Calculated properties

| Formula | Symmetry | Functional | Result |
|---|---|---|---|
| Hf$_7$SiO$_{16}$ | P-4m2, no. 115 | DFT-r2SCAN | volume of the unit cell 258.5 Å³; number of formula units Z 1; volume per atom 10.77 Å³ |
| V-Zn-Ga compound V$_2$Zn$_2$Ga | Cmcm, no. 63 | DFT-r2SCAN | conventional cell volume 283.0 Å³; number of formula units Z 4 |